Task: estimate the band alignment in G0W0 (on r²SCAN's bands) result for the cubic zirconium oxide (111) surface in Fm-3m, no. 225.
Answer: surface G0W0 ionization potential 8.12 eV and G0W0 electron affinity of the most stable surface 2.83 eV
In the lab, ZrO2 (phase not stated) shows a surface electron affinity of 2.5 eV.

Task: estimate the band alignment in G0W0 (on r²SCAN's bands) result for the HgMg3Te4 (110) surface in P-43m, no. 215.
Answer: surface G0W0 ionization potential 6.82 eV, depth of the G0W0 quasiparticle conduction band edge below the vacuum level 4.34 eV, G₀W₀ band-edge margin for HER at pH 7 -0.31 eV, depth of the G₀W₀ valence band maximum below the water oxidation level at pH 7 1.57 eV and limiting overpotential available for splitting neutral water at the most stable facet from one-shot GW -0.31 eV